Calculated properties

Tl₄Hf₃O₁₂ (P1̄)
functional: DFT (PBEsol)
volume of the unit cell: 249.5 Å³
number of formula units Z: 1